| crystal | space group | case | expt. | functional | remark | conduction band minimum below the vacuum level [eV] |
|---|---|---|---|---|---|---|
| CuZn3O9P2 | No. 12 | (11-1)-oriented surface, terminated by O over O (out of ZnO), Zn (out of ZnO) and P, from the bulk band edges | - | HSE06 | - | 4.18 |
| MoCaO4 | No. 12 | (001)-oriented surface, terminated by O over Mo, from the bulk band edges | - | r²SCAN | - | 3.80 |
| Rb3AsO4 | No. 62 | (010)-oriented surface, terminated by Rb over O, from the bulk band edges | - | r²SCAN | - | 0.09 |
| anti-PbCl2-type Rb2Te | - | (010)-oriented surface, 11.0 Å thick film | Rb2Te (phase not stated): surface electron affinity 0.5 eV | HISS | - | 1.37 |
| gillespite-type CrCaSi4O10 | - | (001)-oriented surface, terminated by half a plane of Ca over CrO4, from the bulk band edges | - | HSE06 | - | 0.28 |
| NiSi64 | P-43m | (110) surface, ending in 16 Si over 16 Si and 16 Si, from the bulk band edges | - | r²SCAN | - | 4.75 |
| TiAl2O5 | No. 36 | (100)-oriented surface, terminated by TiAl2O5 over TiAl2O5, from the bulk band edges | - | HSE06 | - | 2.84 |
| CaP7 | No. 14 | (10-2)-oriented surface, terminated by CaP over 2 P, from the bulk band edges | - | HSE06 | - | 3.12 |
| La2Si3O9 | No. 176 | (0001)-oriented surface, terminated by La over 3 O, from the bulk band edges | - | r²SCAN | - | -1.97 |
| CuAlSeS | Cc | (11-1) surface, ending in Cu over S, from the bulk band edges | - | r²SCAN | - | 3.46 |
| perovskite YGaO3 | Pnma | (001) surface, 7.9 Å film | - | HSE06 | - | 2.74 |
| Ba2MgBiSb | Cmc21 | (100) surface, ending in Ba2MgBiSb over Ba2MgBiSb, from the bulk band edges | - | HSE06 | - | 2.68 |
| Ti2BaO5 | No. 62 | (100)-oriented surface, terminated by Ba over O and O, from the bulk band edges | - | HSE06 | - | 1.14 |
| ordered Ge0.5Si0.5S2 | No. 82 | (110)-oriented surface, terminated by S over SiS2, from the bulk band edges | - | r²SCAN | - | 4.29 |
| Ga4HgSb4Te | No. 160 | (11-20)-oriented surface, 4.4 Å thick film | - | optPBE-vdW | - | 4.08 |
| hexagonal TiBaO3 | - | (10-10)-oriented surface, terminated by 2 O over Ba2Ti2O2, from the bulk band edges | TiBaO3 (P4mm): surface electron affinity 3.82 eV | HSE06 | - | 2.25 |
| CaLa2PtO6 | P21/c | (10-1) surface, ending in O over O, O and La, from the bulk band edges | - | r²SCAN | - | 2.01 |
| Mg3N2 | No. 194 | (10-10)-oriented surface, 9.0 Å thick film | - | vdW-DF-cx | - | 3.14 |
| sarcopside-type Ni3(PO4)2 | P21/c | (101) surface, ending in 2 O over P, from the bulk band edges | - | r²SCAN+U | - | 4.53 |
| TaLa2N3O | No. 71 | (100)-oriented surface, 9.9 Å thick film | - | HISS | - | 1.50 |
| C10H18O4Sn2 | No. 2 | (011)-oriented surface, terminated by 2 H over H (out of H2C2O), C (out of H2C2), C (out of H2C), half a plane of H, SnH2, half a plane of H, H, 2 H (out of H2C), H2C (out of H2C2), HC2O (out of H2C2O), H and HO, from the bulk band edges | - | r²SCAN+rVV10 | - | 1.45 |
| InSiSe3 | No. 12 | (20-1)-oriented surface, terminated by Se over Se and In, from the bulk band edges | - | r²SCAN+rVV10 | - | 4.44 |
| ordered Mg0.5Hg0.5Te | No. 160 | (01-18)-oriented surface, terminated by MgHgTe2 over MgHgTe2, from the bulk band edges | - | r²SCAN+rVV10 | - | 4.88 |
| AgYSe2 | No. 164 | (11-20)-oriented surface, 12.1 Å thick film | - | GGA-PBEsol | - | 3.82 |
| Sr2NF | No. 227 | (210)-oriented surface, terminated by Sr over Sr2N2F2, from the bulk band edges | - | HSE06 | - | 0.31 |
| CaAl2O4 | P21/m | (101) surface, ending in AlO over AlO3, from the bulk band edges | - | HSE06 | - | -0.20 |
| Na2ZnB6O11 | C2/c | (100) surface, ending in half a plane of ZnO over O, from the bulk band edges | - | HSE06 | - | 1.36 |
| C14H13AgBF4N5 | No. 2 | (001)-oriented surface, terminated by H (out of CH) over H (out of AgH), Ag (out of AgH), C (out of CH) and C, from the bulk band edges | - | r²SCAN+rVV10 | - | 2.97 |
| Ho2Sn2O7 | Fd-3m | (110) surface, ending in half a plane of O over half a plane of HoSn, half a plane of O and HoSnO3, from the bulk band edges | - | HSE06 | 4f levels left out | 2.62 |
| In2AlSb3 | Imm2 | (010) surface, 20.3 Å film | - | r²SCAN | - | 3.84 |
| RuRb2O4 | No. 62 | (001)-oriented surface, terminated by Rb over 2 O, from the bulk band edges | - | HSE06 | - | 1.83 |
| RbCl3 | P-1 | (100) surface, 22.0 Å film | - | LDA | - | 4.79 |